First-principles data

Calculations on PdNi$_2$ (space group P$\bar{3}$m1) with PBEsol yield a magnetic moment of 1.68 μB per formula unit.
Calculations on Mg2Mo2FeO8 (space group Cmce) with r2SCAN (remark: another spin order may be lower) yield a magnetic moment per formula unit of 2.00 μB.
Calculations on SrBi$_5$O$_9$ (space group P1) with r2SCAN+rVV10 (remark: the magnetic order is undecided) yield a total spin moment of 0.00 μB/formula unit.
Calculations on Ni$_2$Mo$_3$O$_8$ (space group P6$_3$mc) with BEEF-vdW (remark: in its own antiferromagnetic order) yield a total spin moment of 0.00 μB/formula unit.
Calculations on NiZr2N2 (space group I4/mmm) with r2SCAN yield a net magnetic moment of 0.00 μB/formula unit.
Calculations on rhombohedral BiAlO$_3$ with optB86b-vdW yield a total magnetic moment of 0.00 μB/formula unit.
With r2SCAN, we obtain for Tl4SiO4 (space group I-4) a net moment of 0.00 μB/formula unit.
With r2SCAN, we obtain for LaCoRuSi2 (space group I-4m2) a net magnetic moment of 0.00 μB per formula unit.